First-principles data

- CsHfSe$_{2}$F in P2$_{1}$/m: r2SCAN+rVV10 formation energy relative to the convex hull 0.0 meV per atom, atomisation energy per atom 5.01 eV per atom, density 5.82 g/cm³, spin-orbit-corrected formation energy per atom -2.261 eV per atom